When Y2Sc2Se3S (Pm) is calculated with DFT-LDA, the volume of the unit cell (8 atoms) is 162.4 Å³.
We ran r2SCAN meta-GGA on Al₄AsGaN₄ (Imm2) and found that its volume of the unit cell (Z = 2) is 249.9 Å³.
We ran PET-OMat-S (machine-learned potential) on Mn2MoN (P-6m2) and found that its volume of the unit cell is 42.16 Å³, its number of formula units Z is 1 and its volume per atom is 10.54 Å³.
We ran r2SCAN meta-GGA on N₈Sc₇Y (R3̄m) and found that its volume of the unit cell (hexagonal axes, Z = 3) is 569.0 Å³.
We ran r2SCAN meta-GGA on calcite calcium carbonate and found that its volume of the unit cell (hexagonal axes) is 370.3 Å³, its number of atoms in the cell is 30 and its volume per atom is 12.34 Å³.
When CsInSiS4 (I-4) is calculated with r²SCAN+rVV10, the volume of the unit cell (14 atoms) is 409.2 Å³ and the volume per atom is 29.23 Å³.
We ran DFT (PBE) on A15 Cr₃Ga and found that its volume of the unit cell (Z = 2) is 96.80 Å³ and its volume per atom is 12.10 Å³.
When ZnTiO2Cl2 (Pmm2) is calculated with PBE+D3(BJ), the volume of the unit cell (Z = 1) is 100.1 Å³.
We ran PET-OMAD-S (machine-learned potential) on Ti3Rh (Cmcm) and found that its volume of the unit cell (Z = 4) is 242.2 Å³.
When O₆TiV₂ (P4₂/mnm) is calculated with r²SCAN+U, the volume of the unit cell is 180.5 Å³, the number of formula units Z is 2 and the volume per atom is 10.03 Å³.
When titanium sesquioxide (Pbcn) is calculated with r2SCAN meta-GGA, the volume of the unit cell is 203.8 Å³ and the number of formula units Z is 4.
When In₅PtZr (P4/mmm) is calculated with PET-MAD-S 1.6 (machine-learned potential), the volume of the unit cell is 155.9 Å³ and the number of formula units Z is 1.
When La₃Ni₃Si₇ (Amm2) is calculated with r2SCAN meta-GGA, the volume of the unit cell (26 atoms) is 456.3 Å³.
We ran DFT (PBEsol) on CaSc3 (P-6m2) and found that its volume of the unit cell is 106.5 Å³ and its number of formula units Z is 1.
We ran PET-OMAD-S (machine-learned potential) on Sn2Zr3CGe4 (Imm2) and found that its volume of the unit cell (20 atoms) is 500.4 Å³.
We ran r²SCAN+rVV10 on CsTlNbCl6 (C2/c) and found that its volume of the unit cell is 1176 Å³ and its number of atoms in the cell is 36.
We ran r²SCAN+U on Rb2Ti4O9 (C2/m) and found that its volume of the unit cell is 841.8 Å³, its number of formula units Z is 4 and its volume per atom is 14.03 Å³.
When CoMoPt₂ (P4/mmm) is calculated with OFR2, the volume of the unit cell is 56.21 Å³ and the number of formula units Z is 1.
We ran r2SCAN meta-GGA on GaAlO3 (Pna21) and found that its volume of the unit cell (Z = 8) is 381.2 Å³.
When Al₂Ni₄YZr (P6̄m2) is calculated with HSE06 hybrid DFT, the volume of the unit cell (Z = 1) is 122.9 Å³.
When Cu₂GaInS₄ (I4̄2m) is calculated with PET-OMAD-S (machine-learned potential), the volume of the unit cell is 311.3 Å³ and the number of formula units Z is 2.
When Al₄IrNi₈PtTi₂ (Pmmm) is calculated with r2SCAN meta-GGA, the volume of the unit cell (16 atoms) is 196.2 Å³.
We ran DFT (PBEsol) on O₅RbSr₂Ta (Immm) and found that its volume of the unit cell is 285.0 Å³ and its number of atoms in the cell is 18.
We ran r2SCAN meta-GGA on CaIrO₆Sr₂ (Fm3̄m) and found that its volume of the unit cell (40 atoms) is 555.6 Å³ and its volume per atom is 13.89 Å³.
When GaAl3O6 (R3) is calculated with DFT-LDA, the volume of the unit cell (hexagonal axes) is 259.0 Å³ and the number of atoms in the cell is 30.
We ran GAM on double perovskite AgCl₆Cs₂Tl and found that its volume of the unit cell (40 atoms) is 1285 Å³ and its volume per atom is 32.12 Å³.
When CdCu₂SSnTe₃ (Cm) is calculated with r²SCAN+rVV10, the volume of the unit cell (Z = 2) is 436.8 Å³.
We ran r²SCAN+rVV10 on Cl₃HgRb (P4/mmm) and found that its volume of the unit cell is 137.7 Å³ and its number of formula units Z is 1.
We ran r²SCAN+rVV10 on CaGe3S4 (Pm) and found that its volume of the unit cell is 165.2 Å³ and its number of formula units Z is 1.
We ran r2SCAN meta-GGA on CoCu₂Ti (P4/mmm) and found that its volume of the unit cell (4 atoms) is 48.35 Å³ and its volume per atom is 12.09 Å³.
When ordered AuAlS₀.₅Te₀.₅Se (C2) is calculated with DFT (PBEsol), the volume of the unit cell (16 atoms) is 382.4 Å³.
When Cd₂SSe₃Sn₂ (R3m) is calculated with r2SCAN meta-GGA, the volume of the unit cell (hexagonal axes) is 585.5 Å³ and the number of formula units Z is 3.